Simulation summary

La2MgSi2 (space group Immm) was studied in r2SCAN, where its total spin moment equals 1.41 μB per formula unit. Within PBEsol, Fe2 Si2 Sr1 (space group I4/mmm, #139) is found to have a total spin moment of 0.00 μB per formula unit. Within r2SCAN, As2 Mg1 O10 Rb2 W1 (space group P1, #1) is found to have a total spin moment of 0.00 μB per formula unit. kesterite CuZn2InS4 was studied in r2SCAN, where its total spin moment equals 0.00 μB per formula unit. NaCrSe2 (space group Fd-3m) was studied in r2SCAN, where its total spin moment equals 3.0 μB per formula unit. Within LDA, Mo3 Re1 S4 Se4 (space group P3m1, #156) is found to have a total spin moment of 0.00 μB per formula unit. SmOsIrP2 (space group P4/nmm) was studied in r2SCAN (remark: 4f moments left out), where its total spin moment equals 0.00 μB per formula unit. olivine-type NaYbGeO4 was studied in r2SCAN, where its total spin moment equals 1.00 μB per formula unit. Within r2SCAN+rVV10, Bi1 Ga1 O2 (space group P21/c, #14) is found to have a total spin moment of 0.00 μB per formula unit. Within r2SCAN+U, Cl4 K2 Np1 O2 (space group C2/m, #12) is found to have a total spin moment of 1.00 μB per formula unit. Within r2SCAN, Eu2 O7 Ru2 (space group Fd-3m, #227) is found to have a total spin moment of 12.2 μB per formula unit. Within r2SCAN, Ge1 Mg1 O3 (space group Pmma, #51) is found to have a total spin moment of 0.00 μB per formula unit. Ba2 Cr1 Nb1 O6 (space group Fm-3m, #225) was studied in DD-r2SCANH (remark: not the ground state), where its total spin moment equals 3.0 μB per formula unit. Ag1 In1 S4 Zn2 (space group I-4, #82) was studied in r2SCAN+rVV10, where its total spin moment equals 0.00 μB per formula unit. ZrReB (space group Pmma) was studied in r2SCAN, where its total spin moment equals 0.00 μB per formula unit. Within PBEsol, Nd1 Rb1 S2 (space group R-3m, #166) (remark: other calculations of this phase find no net moment) is found to have a total spin moment of 3.0 μB per formula unit. Within r2SCAN, Np2 Te5 (space group P42/nmc, #137) (remark: another spin order may be lower) is found to have a total spin moment of 6.91 μB per formula unit. Within r2SCAN, Pd1 Si1 Ti4 (space group P4/mcc, #124) is found to have a total spin moment of 0.00 μB per formula unit. Within r2SCANh, Ga1 In7 O28 Si8 (space group C2, #5) is found to have a total spin moment of 0.00 μB per formula unit. BaSr5O6 (space group C2/m) was studied in r2SCAN, where its total spin moment equals 0.00 μB per formula unit. I9 K2 Ta3 (space group C2/m, #12) was studied in rev-vdW-DF2, where its total spin moment equals 0.00 μB per formula unit. FePtNiCu (space group I-4m2) was studied in PBEsol+SOC, where its total spin moment equals 3.89 μB per formula unit. Sb1 Si1 Te3 (space group P-31m, #162) was studied in HSE06, where its total spin moment equals 0.00 μB per formula unit. LuBi16Sc15O48 (space group R3) was studied in r2SCANh, where its total spin moment equals 0.00 μB per formula unit. Within r2SCAN, Ba2 Se4 V1 (space group P21/m, #11) (remark: the magnetic order is undecided) is found to have a total spin moment of 1.00 μB per formula unit. O5 Sn1 Zn3 (space group P63/mmc, #194) was studied in r2SCAN+rVV10, where its total spin moment equals 0.00 μB per formula unit. Within r2SCAN, Ca4 Mn1 N8 Nb3 (space group R-3m, #166) is found to have a total spin moment of 4.47 μB per formula unit. Within r2SCAN, Co3 Fe4 Ir1 (space group Im-3m, #229) is found to have a total spin moment of 18.95 μB per formula unit. Within r2SCAN, Ca1 O4 Re1 (space group I41/amd, #141) is found to have a total spin moment of 0.00 μB per formula unit. Within PW91, Re1 S2 Se2 Ti1 (space group P3m1, #156) (remark: another spin order may be lower) is found to have a total spin moment of 0.84 μB per formula unit. Cl6 K1 Sb1 (space group Fm-3m, #225) was studied in r2SCAN+rVV10, where its total spin moment equals 0.00 μB per formula unit. Within r2SCAN, Ru2ZnSi2 (space group I4/mmm) is found to have a total spin moment of 0.00 μB per formula unit.